First-principles data

compound & symmetry & functional & remark & total spin moment [μB/formula unit] \\
\hline
Y2AuGe & Amm2 & r2SCAN meta-GGA & - & 0.00 \\
manganese disilicide (MnSi2) & P4/mmm, tetragonal & DFT (PBEsol) & - & 0.35 \\
PtFeSr2O6 & P4/mmm, tetragonal & DFT (PBE) & another spin order may be lower & 4.45 \\
W15OsZr8O64 & R3, rhombohedral & r2SCAN meta-GGA & the magnetic order is undecided & 2.00 \\
TmTb3 & I4/mmm, tetragonal & r2SCAN meta-GGA & 4f moments left out & 0.00 \\
NaCuMg3V3O12 & C2/c & r2SCAN+U & - & 0.00 \\
OsK2Cl3Br3 & Fmm2, orthorhombic & DFT (PBE) & another spin order may be lower & 2.00 \\
Sc4GaO & Cmcm & r2SCAN meta-GGA & - & 0.00 \\
MnPb2TeO6 & C2/m, monoclinic & r2SCAN+U & - & 0.00 \\
AlHg2KTe4 & P3121, trigonal & r2SCAN meta-GGA & - & 0.00 \\
BiNi2Mn & P21/m, monoclinic & r2SCAN+rVV10 & the magnetic order is undecided & 4.71 \\
manganese(II) nitride (Mn3N2) & P63/mmc, hexagonal & r2SCAN meta-GGA & - & 0.00 \\
TiTb2N2S2 & Cmce, orthorhombic & r2SCAN meta-GGA & 4f moments left out & 0.00 \\
IrV2B2 & P4/mbm, tetragonal & r2SCAN meta-GGA & the magnetic order is undecided & 0.64 \\
AlFe2 & P-3m1, trigonal & DFT-LDA & - & 3.80 \\
FeAgLi4O4 & Aea2, orthorhombic & PBE+U & another spin order may be lower & 5.0 \\
Os2LaB2 & I4/mmm, tetragonal & r2SCAN+rVV10 & - & 0.00 \\
CsRb2RhO4 & I-4m2 & WC & another spin order may be lower & 2.0 \\
lead sulfide (PbS) & R3, rhombohedral & DFT (PBE) & - & 0.00 \\
Ag2MnSe3S & P3m1 & r2SCAN+rVV10 & - & 0.00 \\
Ag3Ni & C2/m, monoclinic & r2SCAN meta-GGA & - & 0.47 \\
TaAuLi2Te4 & C2/m, monoclinic & r2SCAN meta-GGA & - & 0.00 \\
γ′-tetracobalt nitride & - & PBEsol+SOC & - & 6.18 \\
PuCaCl6 & R-3, rhombohedral & r2SCAN+U & - & 4.0 \\
K3SrCaY3Mn4O16 & P21 & r2SCAN meta-GGA & - & 0.00 \\
Rh3LaGe & P4mm, tetragonal & r2SCAN meta-GGA & - & 0.00 \\
NiPt & R-3m, rhombohedral & HSE06 hybrid DFT & - & 1.25 \\
Co2Fe5 & C2/m, monoclinic & DFT (PBEsol) & - & 15.88 \\
Ni3CoMg2 & R-3m, rhombohedral & r2SCAN meta-GGA & - & 2.80 \\
Bi16SiO19(SO3)7 & P1 & HSE06 hybrid DFT & - & 0.00 \\
Mn3Nb2Sc & P4/mmm, tetragonal & LDA (VWN) & - & 2.15 \\
FeCo3Se8 & R-3, rhombohedral & r2SCAN meta-GGA & - & 3.0 \\